Calculated properties

DFT (r2SCAN) run on BaAu₂In (R3̄m) finished: formation energy = -0.64 eV/atom
hybrid DFT (HSE06) run on Ga₃Al₃As₄Sb₂ (P3m1) finished: formation energy = -0.40 eV/atom
DFT (r2SCAN) run on Mo₅Cr (Cmmm) finished: formation energy = 0.09 eV/atom
r2SCAN+U+rVV10 run on Ga₂TiI₈ (C2/m) finished: formation energy = -0.68 eV/atom
DFT (r2SCAN) run on CaNiCN (P4/nmm) finished: formation energy = -0.58 eV/atom
r2SCAN+rVV10 run on ordered Cs₀.₈Rb₀.₂Cl (I4/mmm) finished: formation energy = -2.29 eV/atom
DFT (LDA) run on Y6Al2O (Fm-3m) (remark: doubtful: it includes the strain energy of another functional's geometry) finished: formation energy = -0.91 eV/atom
DFT (r2SCAN) run on TlY₅Te₄ (I4/m) finished: formation energy = -1.38 eV/atom
DFT (r2SCAN) run on Hf₂Al₃ (Fdd2) finished: formation energy = -0.48 eV/atom
DFT (r2SCAN) run on cubic Co₂NbSn finished: formation energy = -0.13 eV/atom
DFT (r2SCAN) run on La₃Au₂ (I4/mmm) finished: formation energy = -0.68 eV/atom
DFT (r2SCAN) run on ordered ScMg₀.₅Zn₁.₅ (P3̄m1) finished: formation energy = -0.35 eV/atom
hybrid DFT (HSE06) run on ordered Ba₀.₇₅Ca₀.₂₅Te (Cmmm) finished: formation energy = -1.97 eV/atom
optB88-vdW run on silver chromate (Ag₂CrO₄) (Pnma) finished: formation energy = -1.25 eV/atom; vs measured: formation enthalpy = -712 kJ/mol (298 K)
DFT (r2SCAN) run on HfAsN3 (Pmn21) finished: formation energy = -0.49 eV/atom
rMS-RPBEl run on LaScP2 (R-3m) finished: formation energy = -1.53 eV/atom
r2SCAN+rVV10 run on Mg₃Ga₂Se₆ (R3) finished: formation energy = -1.07 eV/atom
DFT-PBEsol run on RbCuZnS₂ (Cmme) finished: formation energy = -0.77 eV/atom
WC run on Fe2InGa3Se8 (C2), spins ferromagnetic (remark: doubtful: it includes the strain energy of another functional's geometry) finished: formation energy = -0.39 eV/atom
DFT-PBEsol run on BaCaCdPAs (Cmc21) finished: formation energy = -0.98 eV/atom
r2SCAN+SOC run on ordered InSb₀.₆As₀.₄ (C2) finished: formation energy = -0.30 eV/atom
DFT (r2SCAN) run on Cu₂YGaS₄ (I4̄) finished: formation energy = -1.06 eV/atom
DFT (r2SCAN) run on NpBC (Cmcm) finished: formation energy = -0.48 eV/atom
DFT (LDA) run on AgCuSn (I4/mmm) finished: formation energy = 0.02 eV/atom
rev-vdW-DF2 run on LiTi2C (R3m) finished: formation energy = -0.37 eV/atom
DFT-PBEsol run on CsNaHgF₆ (P3m1) finished: formation energy = -1.73 eV/atom
DFT (r2SCAN) run on Ag3SeF (P21/c) finished: formation energy = -0.57 eV/atom
r2SCAN+rVV10 run on ZnAsS (Pmn2₁) finished: formation energy = -0.29 eV/atom
DFT (r2SCAN) run on MgCu₂Sn (Fm3̄m) finished: formation energy = -0.02 eV/atom
DFT (r2SCAN) run on In₂N (P4/nmm) finished: formation energy = 0.28 eV/atom
r2SCAN+rVV10 run on RbAgI₃ (Cmc2₁) finished: formation energy = -0.73 eV/atom
DFT (r2SCAN) run on YScAs (I4/mmm) finished: formation energy = -1.16 eV/atom